ScBO3 in Cmcm
functional: r2SCAN
total spin moment: 0.00 μB/formula unit

SrSi2 in Pnma
functional: r²SCAN+rVV10
total magnetic moment: 0.00 μB per formula unit

CsBr3 in Pnma
functional: r²SCAN+rVV10
total magnetic moment per formula unit: 0.00 μB

LaUSb2S2 in P4/nmm
functional: r2SCAN
remark: the magnetic order is undecided
net moment: 2.8 μB/formula unit